crystal & symmetry & system & theory & result \\
\hline
BaZnSi3O8 & P-1 & - & r²SCAN & field gradient Vzz (Ba) 15.3 ×10²¹ V/m²; field gradient's asymmetry (Ba) 0.72; quadrupole coupling size (Ba) 87.5 MHz; highest NQR line (Ba) 47.3 MHz; field gradient Vzz (Zn) 4.67 ×10²¹ V/m²; field gradient's asymmetry (Zn) 0.86 \\
CsK2Br3 & Immm & at 2 GPa & rev-vdW-DF2 & computed band gap 4.34 eV \\